Simulation summary

When rhombohedral Ba15Zr12Ti4SnO48 (space group R3m) is calculated with r2SCANh, the net moment per formula unit is 0.00 μB.
When CsSm2AsS2 (space group P-3m1) is calculated with r2SCAN+rVV10 (remark: 4f moments left out), the net moment per formula unit is 0.00 μB.
When Ca2EuLa3Zn3In3 (space group Imm2) is calculated with PBEsol (remark: another spin order may be lower), the net moment per formula unit is 7.25 μB.
We ran r²SCAN on tetragonal Cu2TaO4 (space group I41/amd) and found that its net moment per formula unit is 1.00 μB.
We ran r²SCAN on rhombohedral Li2Ti2O3 (space group R-3m) and found that its net moment per formula unit is 0.00 μB.
We ran HSE06 on CsAsTeO6 (space group P312) and found that its net moment per formula unit is 0.00 μB.
We ran r²SCAN on tetragonal V4Rh4Pt5 (space group I4/m) and found that its net moment per formula unit is 0.00 μB.
When cubic CaVO3 (space group Pm-3m) is calculated with LDA, the net moment per formula unit is 0.00 μB.
When tetragonal ZrTiCl4F2 (space group I4/mmm) is calculated with PBEsol+SOC (remark: another spin order may be lower), the net moment per formula unit is 1.90 μB.
We ran PBEsol on rhombohedral Au4Sn5 (space group R3m) and found that its net moment per formula unit is 0.00 μB.
When tetragonal Ti2NbWC4 (space group I-4m2) is calculated with r²SCAN, the net moment per formula unit is 0.00 μB.
When Rb2RuI6 (space group Fm-3m) is calculated with WC (remark: another spin order may be lower), the net moment per formula unit is 2.00 μB.